| Crystal | Space group | Method | Absolute value of eQV_zz/h at the arsenic nucleus [MHz] | Maximum arsenic nuclear quadrupole resonance (NQR) frequency [MHz] |
|---|---|---|---|---|
| Zn2(AsO4)(OH) | P-1 | r2SCAN meta-GGA | 19.6 | 10.5 |